First-principles data

Calculations on Ru4Al3ScSr8O24 [Pm-3m] with r²SCAN+U, by a search for non-collinear orders yield a net moment μ_net with unconstrained spin directions of 0.42 μB per formula unit.